Calculated properties

Task: estimate the optPBE-vdW result for a (001) film of CdHfF6 (about 8 Å thick, with Cl for the outermost F).
Answer: CBM depth below vacuum 4.92 eV

Task: estimate the r2SCAN result for VIr3 on N-terminated diamond(001).
Answer: interfacial energy 4.17 J/m^2

Task: estimate the HSE06 result for RbK₂Cu₃Bi₂ (No. 166).
Answer: density ρ 5.141 g cm⁻³, average nearest-neighbor distance 3.032 angstrom, unit cell dimension a 6.207 angstrom, unit cell dimension c 22.42 angstrom and average distance from the Bi site to its 3 nearest neighbors 2.612 angstrom

Task: estimate the r2SCAN result for LiZnPO₄ (No. 33).
Answer: highest linear electro-optical (Pockels) coefficient 1.04 pm/V, maximum n³r 4.36 pm/V and highest n³r normalized by the relative permittivity in the field direction 0.85 pm/V

Q: What does r2SCAN give for SrAg₂Sn₂ (No. 12)?
A: The Im ε_inter at ħω = 0.5 eV is 21, the Im ε_inter at ħω = 0.75 eV is 16, the Im ε_inter at ħω = 1 eV is 10, the Im ε_inter at ħω = 1.25 eV is 9.1, the Im ε_inter at ħω = 1.5 eV is 8.1 and the Im ε_inter at ħω = 2 eV is 11.

Task: estimate the r2SCAN+rVV10 result for C₈H₁₈N₂S (No. 2).
Answer: energy above the hull (EAH) 149 meV/atom, cohesion energy 4.12 eV/atom and density ρ 1.18 g cm⁻³

Task: estimate the r2SCAN result for Mg2Au2Ga3 (C2/m).
Answer: nearest-neighbour Ga–Ga distance 2.53 angstrom, Au–Ga nearest-neighbor distance 2.58 angstrom and Mg–Au nearest-neighbor distance 2.85 angstrom

Task: estimate the PET-MAD-S 1.6 (machine-learned potential) result for SrCu₂Sn₂ (No. 12) (-1% uniaxial strain along [001]) (remark: without LO-TO splitting).
Answer: maximum zone-center phonon frequency (no LO-TO splitting) 208 1/cm

Q: What does r2SCAN give for Ru₆ZnGa₅ (No. 65)?
A: The electric field gradient V_zz at Zn is 0.04 ×10²¹ V/m², the Zn-site field-gradient asymmetry parameter is 0.93, the modulus of the zinc nuclear quadrupole coupling e²Qq/h is 0.123 MHz and the highest zero-field quadrupole resonance frequency of the Zn nuclei is 0.033 MHz.

Task: estimate the r2SCAN result for NbCoNiB₂ (No. 119).
Answer: average Nb Bader charge 1.59 e, average Co Bader charge -0.13 e, average Ni Bader charge -0.19 e and average B Bader charge -0.63 e

Task: estimate the r2SCAN result for BaGe2As2 (P42mc).
Answer: ΔH_f -0.62 eV/atom

Task: estimate the PBEsol+SOC result for BaCoS2O8 (C2/m).
Answer: largest on-site spin moment 2.630 μ_B and largest absolute orbital contribution to an atom's magnetic moment 0.207 μ_B

Task: estimate the HSE06 result for the complex formed by a B vacancy defect and Mg replacing B (Vac_B–Mg_B) in c-BN (remark: Mg_B–v_B(-4) may not be converged; Mg_B–v_B can rearrange into a lower defect).
Answer: spin magnetic moment in the -4 charge state 0 μ_B

Task: estimate the r2SCAN+rVV10 with HSE06 band edges result for TiAl(101) [P4/mmm] on Cs₂ZrCl₆(111) [Fm-3m] (remark: this method failed a lab check: a barrier's change between two metals on one substrate).
Answer: electron injection barrier 0.49 eV and hole injection barrier 4.43 eV

Task: estimate the r2SCAN result for Hf₄V₂In₅ (No. 10).
Answer: Fermi-level density of states g(E_F) in the presence of SOC 0.42 per eV per atom

Q: What does r2SCAN with HSE06 band edges give for Mn on Cu's site in LaCuSe2 (P21/c) (remark: further charges may be stable)?
A: The (+/0) charge transition level above the VBM is 1.42 eV and the (+/0) charge transition level below the CBM is 0.31 eV.